Task: estimate the DFT (PBEsol) result for Li4FeP2 (Immm).
Answer: unit-cell volume (14 atoms) 287.8 Å³ and volume per atom 20.56 Å³

Q: What does MACE-MPA-0 (machine-learned potential) give for In4As3Bi (P-43m)?
A: The unit-cell volume is 258.8 Å³ and the number of formula units Z is 1.

Task: estimate the GFN1-xTB (tight binding) result for GaAs.
Answer: unit-cell volume 192.7 Å³ and number of formula units Z 4

Task: estimate the DFT (PBEsol) result for Lu4SiGe3S4 (I-42m).
Answer: unit-cell volume 452.0 Å³, number of formula units Z 2 and volume per atom 18.83 Å³

Task: estimate the r2SCAN+D4 result for layered perovskite Sr2RuO4.
Answer: unit-cell volume (14 atoms) 190.8 Å³

Q: What does SevenNet-0 (machine-learned potential) give for CuIn2PSe2 (I-4m2)?
A: The unit-cell volume (12 atoms) is 308.4 Å³ and the volume per atom is 25.70 Å³.

Q: What does r2SCAN meta-GGA give for SnSe (I4/mmm)?
A: The unit-cell volume (8 atoms) is 237.6 Å³.

Q: What does DFT (PBE) give for KO (P63/mmc)?
A: The unit-cell volume (8 atoms) is 151.7 Å³ and the volume per atom is 18.96 Å³.